Within r2SCAN, OsYSr₂O₆ [P2₁/c, #14] is found to have a volume of the unit cell (Z = 2) of 275.6 Å³.

Th₆Rb₁₂Se₁₉ [Cm, #8] was studied in r2SCAN+rVV10, where its volume of the unit cell equals 2557 Å³ and its number of atoms in the cell equals 74.

Cu₂SSe [P3m1, #156] was studied in PET-OMat-S (machine-learned potential), where its volume of the unit cell (12 atoms) equals 222.9 Å³.

Within PBEsol, Al₃NiCu₂Ti₂Hf [Amm2, #38] is found to have a volume of the unit cell of 264.8 Å³, a number of atoms in the cell of 18 and a volume per atom of 14.71 Å³.